Bi₇RhSi₈O₂₈ [P1]
functional: r²SCAN
unit-cell volume: 577.3 Å³
number of atoms in the cell: 44

BaSrZr₂O₆ [P4/mmm]
functional: rigid-ion Morse (force field)
unit-cell volume: 145.8 Å³
number of atoms in the cell: 10

Pt₂Ge₃Se₅ [R3̄m]
functional: PBEsol
unit-cell volume (hexagonal axes): 583.3 Å³
number of atoms in the cell: 30

Re₂CoZn [P4mm]
functional: r²SCAN
conventional cell volume (Z = 1): 54.42 Å³